Formula; Space group; Method; Density of states at the Fermi energy [per eV per atom]
rhombohedral Ti4NbC3N2; R-3m, No. 166; r2SCAN; 0.29